Calculated properties

With r2SCAN+rVV10, we obtain for FrLa<sub>2</sub>CuS<sub>4</sub> in Cmcm, orthorhombic an E_above_hull of 0.0 meV atom⁻¹, a mass density of 5.27 g/cm³ and a DFT+SOC formation energy of -1.943 eV atom⁻¹.
With r2SCAN meta-GGA, we obtain for TaZn<sub>2</sub> in Fd-3m, cubic a Ta 5d contribution to N(E<sub>F</sub>) in states per eV per Ta atom of 0.76 and a Zn 3d contribution to N(E<sub>F</sub>) in states per eV per Zn atom of 0.016.
With r2SCAN+rVV10, we obtain for MnZrSe<sub>4</sub> in C2/m, monoclinic an E<sub>exf</sub> of 19.9 meV/Å^2, an exfoliation energy of 77 meV atom⁻¹, a monolayer DOS at E<sub>F</sub> of 0.18 per eV per atom, a VB–CB overlap (monolayer) of 0.29 eV and a work function of the layer of 5.62 eV.
Calculations on scheelite-type praseodymium orthoarsenate with r2SCAN meta-GGA yield an O 2p electron count per atom (filled states) of 4.9 and a barycentre of the filled part of the O 2p band referenced to the valence band edge E<sub>v</sub> of -2.04 eV.
With r2SCAN meta-GGA, we obtain for Ba6Mg11F34 in P-1 an rms vibrational amplitude of F in the a direction at 298 K of 0.107 Å, a √⟨u_b²⟩ of F at 298 K of 0.107 Å and a √⟨u_c²⟩ of F at 298 K of 0.109 Å.
Calculations on p-type carriers in Cs<sub>2</sub>NaTbCl<sub>6</sub> in Fm-3m, cubic with HSE06 hybrid DFT yield a Seebeck coefficient (1e+18 cm⁻³ doping, 600 K) of 802 uV/K, a Seebeck coefficient (1e+19 cm⁻³ doping, 600 K) of 603 uV/K, a Seebeck coefficient (1e+20 cm⁻³ doping, 600 K) of 405 uV/K and a Seebeck coefficient (1e+21 cm⁻³ doping, 600 K) of 206 uV/K.
With PET-OMAD-S (machine-learned potential), we obtain for YIn3Cu4O8 in R-3m an atomic volume of 14.0 Å³/atom.
Calculations on Li2MoTe4 in I-42m with r2SCAN+rVV10 yield an a of 6.455 Å, a c-axis length of 10.94 Å, a mass density of 4.519 g/cm³, a ⟨d<sub>NN</sub>⟩ of 2.601 Å, a shortest bond length from Mo to its first coordination sphere of 2.539 Å and a longest Mo bond length in the first coordination shell of 2.539 Å.
Calculations on conduction-band electrons in Tl<sub>2</sub>HgSiSe<sub>4</sub> in I-42m, tetragonal with HSE06 with spin–orbit coupling yield a maximum S²σ/τ at 300 K for abs(S) ≥ 100 μV/K of 4.0 ×10¹⁰ W/(m K² s).
With r2SCAN meta-GGA, we obtain for C substituting for N (site 2 of 2) in CdSiN2 in Pna21 (1 in 16) a computed largest spacing between adjacent energy levels near the Fermi level of 0.978 eV and a computed HOMO-LUMO energy gap ΔE<sub>HL</sub> of 0.544 eV.
Calculations on BaSrPdSi in R3m, rhombohedral with r2SCAN+rVV10 yield an energy of cohesion of 3.94 eV atom⁻¹ and a mass density of 4.28 g/cm³.
With r2SCAN meta-GGA, we obtain for CaSn(SO<sub>4</sub>)<sub>3</sub> in R3c, rhombohedral an electron Fröhlich coupling constant of 3.07, an electron polaron binding energy of 166 meV, a polaron mass for electrons of 0.88 m_e, a Fröhlich coupling constant α for holes of 13.2 and a mean polar LO phonon energy of 52 meV.
Calculations on RuNi3Al4 in P4/mmm with r2SCAN meta-GGA yield a mass density of 6.559 g/cm³, a ⟨d<sub>NN</sub>⟩ of 2.502 Å, an a of 2.956 Å, a c-axis length of 11.16 Å and an average distance from the Ni site to its 14 nearest neighbors of 2.672 Å.
With PBEsol+D3(BJ), we obtain for CuAu-ordered GaAlN<sub>2</sub> in P-4m2, tetragonal (+3.38% [100]/[001] shear strain) a strain energy of 6.273 meV atom⁻¹ and a τ<sub>shear</sub> of 5.497 GPa.
Calculations on CrWF<sub>6</sub> in R-3, rhombohedral with HSE06 hybrid DFT yield a computed minimum direct band gap of 3.31 eV.
With r2SCAN, harmonic, we obtain for PbTa<sub>2</sub>O<sub>6</sub> (lead metatantalate) in Pnma, orthorhombic (element: Pb) a softest optical mode frequency at the Γ point (r2SCAN, negative for an unstable mode) of 31 cm-1, an ω<sub>max</sub>(Γ) (r2SCAN, no LO-TO splitting) of 909 cm-1, a lowest cell-doubling phonon frequency (r2SCAN, negative if imaginary) of 26 cm-1, a max. imag. phonon freq. (r2SCAN, listed as negative, 0 if none) of 0 cm-1, a highest r2SCAN phonon frequency of 909 cm-1 and a ⟨ω<sub>ph</sub>⟩ (r2SCAN) of 333 cm-1.
Calculations on the (110) surface of CuCo4GaS8 in F-43m (ending in half a plane of S over 2 Co and, on the other side, ending in half a plane of S over CuCo2GaS4) with r2SCAN meta-GGA yield an average surface energy of 1.26 J m-2 and an average tensile surface stress (τ<sub>11</sub> + τ<sub>22</sub>)/2 of -0.5 N/m.
Calculations on AuBiTe2 in R-3m with r2SCAN meta-GGA yield a lowest optical phonon frequency at Γ (imaginary shown as negative) of 50.20 cm-1.
Calculations on Ga2S3 in Cmc21 with r2SCAN+rVV10 yield an elastic modulus c<sub>11</sub> of 128 GPa, an elastic modulus c<sub>12</sub> of 22.2 GPa, an elastic modulus c<sub>13</sub> of 36.9 GPa, an elastic modulus c<sub>22</sub> of 43.3 GPa, an elastic modulus c<sub>23</sub> of 8.4 GPa and an elastic modulus c<sub>33</sub> of 172 GPa.
With r2SCAN meta-GGA, we obtain for Be2SiO4 in R-3 a r2SCAN full-QHA average linear CTE at 300 K of 3.1 ×10⁻⁶ K⁻¹ and a r²SCAN fraction of the positive part of CTE(300 K) compensated by modes with γ<sub>i</sub> < 0 of 4 %. Experimentally, it has a linear thermal expansion coefficient of 6.4 10⁻⁶/K (phenacite).
Calculations on TlTbW<sub>2</sub>O<sub>8</sub> in C2/c, monoclinic with r2SCAN meta-GGA (remark: 4f levels left out) yield an E_above_hull of 0.0 meV atom⁻¹, a mass density of 8.88 g/cm³ and a DFT+SOC formation energy of -2.564 eV atom⁻¹.
Calculations on alpha-PbO2-type tin(IV) oxide(023) surface (terminated by Sn<sub>0.25</sub>O<sub>0.5</sub> (out of SnO<sub>2</sub>) over Sn<sub>0.75</sub>O<sub>1.5</sub> (out of SnO<sub>2</sub>) and SnO<sub>2</sub>) with r2SCAN meta-GGA yield a computed electronic band gap of the surface of 1.03 eV.
With HSE06 hybrid DFT, we obtain for Ni2In-type strontium difluoride in P6<sub>3</sub>/mmc, hexagonal (under 3 GPa) a computed minimum vertical band gap of 8.406 eV and a median energy of optical excitations of 17.03 eV.
With r2SCAN+rVV10, we obtain for KBiGeS<sub>4</sub> in P2<sub>1</sub>/c, monoclinic an rms vibrational amplitude of Ge in the a direction at 298 K of 0.098 Å, a √⟨u_b²⟩ of Ge at 298 K of 0.111 Å, a √⟨u_c²⟩ of Ge at 298 K of 0.118 Å, an rms vibrational amplitude of S in the a direction at 298 K of 0.125 Å, a √⟨u_b²⟩ of S at 298 K of 0.139 Å and a √⟨u_c²⟩ of S at 298 K of 0.133 Å.